| compound | space group | case | method | remark | result |
|---|---|---|---|---|---|
| Ni₇Ba₃C₂ | R3̄m | - | PBEsol+DMFT at 600 K with a fixed double counting | - | proportion of states on the magnetic ions at the poorer edge of the DMFT band gap, defined as 0 if the gap is absent or set by a broad band 0.00 % |
| In₅LiSe₈ | P4̄2m | - | r2SCAN+rVV10 | - | In 5s orbital occupancy per atom 1.0; centre of gravity of the occupied In 5s states with respect to the top of the valence band -5.85 eV; In 5p orbital occupancy per atom 1.6; Se 4p orbital occupancy per atom 4.6; centre of gravity of the occupied Se 4p states with respect to the top of the valence band -2.12 eV |
| (011) NiCoLa₄ surface | P2₁/m | non-spin-polarized | r2SCAN | - | surface energy per unit area 0.65 J/m^2 |
| ScAl2CON | R-3m | - | r2SCAN | - | B0 192 GPa |
| HfPt4Zn2In | P4/mmm | - | r2SCAN | - | hafnium electric field gradient (EFG) asymmetry parameter 0.00; main component Vzz of the EFG tensor at In 3.06 ×10²¹ V/m²; indium electric field gradient (EFG) asymmetry parameter 0.00 |
| ZnCd₆Se₃Te₄ | R3m | - | Stillinger-Weber (force field) | - | min. optical phonon freq. at Γ (imag. as negative) 24.57 cm⁻¹ |
| (1̄11) NbFeF₆ surface | P1̄ | terminated by F over 2 F | r2SCAN+U | - | height of occupied surface states above the valence-band maximum (VBM) 0.16 eV; average surface stress (fxx + fyy)/2 (positive in tension) 0.0 N/m |
| Ta₄SrS₈ | P1̄ | - | r2SCAN+rVV10 | - | minimum tantalum–sulfur bond distance d_min 2.45 angstrom; minimum strontium–sulfur bond distance d_min 2.82 angstrom |
| RhSrNaF₆ | P312 | ε_biax = +2.4% in the (0001) plane | HSE06 | - | calculated energy band gap 4.64 eV |
| ordered Ga₀.₇₅Al₀.₂₅P | I4̄2m | - | HSE06 | - | calculated lowest direct bandgap 2.29 eV |
| CoLaGe | P4/nmm | ferromagnetic configuration | HSE06 | - | total magnetic moment per atom 0.63 Bohr magnetons per atom |
| NdPt5 | P6/mmm | - | r2SCAN | - | bare plasma frequency ωpl 5.16 eV; Fermi velocity vF (rms) 5.36 ×10⁵ m/s; ρλ 10.3 ×10⁻¹⁶ Ω m²; lowest free-carrier plasma energy 4.54 eV; maximum plasma frequency 6.23 eV; resistivity × MFP along the best axis 7.12 ×10⁻¹⁶ Ω m² |
| In2Si2O7 | C2/m | - | HSE06 | - | min. optical phonon freq. at Γ (imag. as negative) 110.1 cm⁻¹ |
| ZnWN2 | P63/mmc | interstitial W | r2SCAN with HSE06 band edges | further charges may be stable | (+2/+1) thermodynamic transition level above the valence band edge 0.55 eV; (+2/+1) thermodynamic transition level below the conduction band edge 0.41 eV; (+1/0) thermodynamic transition level above the valence band edge 0.80 eV; (+1/0) thermodynamic transition level below the conduction band edge 0.16 eV |
| Hf4Co3Ru | I4/mmm | - | r2SCAN | - | main component Vzz of the EFG tensor at Hf 2.99 ×10²¹ V/m²; hafnium electric field gradient (EFG) asymmetry parameter 0.96; Hf quadrupolar coupling constant CQ (absolute value) 244 MHz; max. NQR freq. (Hf) 47.0 MHz; main component Vzz of the EFG tensor at Ru -0.79 ×10²¹ V/m²; ruthenium electric field gradient (EFG) asymmetry parameter 0.00 |
| MgGeO3 | R32 | - | PBEsol | doubtful | hole eff. mass (directional harmonic avg.) 2.498 m_0 |
| Sn₂MnTe₄ | C2/m | absolute temperature 300 K | r2SCAN+rVV10 | - | lattice thermal conductivity 1.0 W/mK; lattice thermal conductivity without isotope scattering 1.0 W/mK; lattice contribution to the thermal conductivity with 100 nm grains 0.81 W/mK; lattice thermal diffusivity 0.77 mm²/s; constant-volume volumetric heat capacity ρc_v 1.35 MJ/(m³ K); heat-capacity-weighted mean anharmonic linewidth relative to frequency (%) 3.8 |
| BaSi(BO3)2 | R-3 | - | r2SCAN shifted to the HSE06 gap | - | no(589 nm) 1.73; real part of the refractive index for E ∥ c at 589 nm 1.69 |
| CuAl5Se8 | F-43m | As on Se's site | a hydrogen-like model (on r2SCAN's band mass) | a hydrogen-like estimate | deepest defect transition level, from the nearer of the VBM and CBM 0.08 eV; EA − EV of the dopant 0.08 eV |
| Ga₄Co₂Hf₃ | P6̄ | - | r2SCAN | - | main component Vzz of the EFG tensor at Hf -12.2 ×10²¹ V/m²; hafnium electric field gradient (EFG) asymmetry parameter 0.45; Hf quadrupolar coupling constant CQ (absolute value) 993 MHz; max. NQR freq. (Hf) 208 MHz |
| nitratine (NaNO₃) | - | - | r2SCAN with spin–orbit coupling | - | magnitude of the valence-band spin splitting 0.00 meV; coefficient α of the SOC-induced valence-band spin splitting 0.00 eV Å; spin splitting ΔCB 0.00 meV; spin-splitting parameter α of the conduction band 0.00 eV Å |
| Ca3Cu2 | Cmc21 | - | r2SCAN+rVV10 | - | optical absorption per unit volume of a small spherical particle in water between 400 and 700 nm 51 μm²/μm³; optical absorption per unit volume of a small spherical particle in water between 700 and 1350 nm 4.7 μm²/μm³ |
| ordered Mg₀.₇₅Zn₀.₂₅O | Cmmm | - | r2SCAN | doubtful | hole eff. mass (directional harmonic avg.) 1.663 m_0 |
| Sn₃AuLa₃ | C2/m | - | r2SCAN | - | Sn 5s orbital occupancy per atom 1.4; occupied Sn 5s band centre relative to EF -7.38 eV; Sn 5p orbital occupancy per atom 2.8; occupied Sn 5p band centre relative to EF -2.17 eV |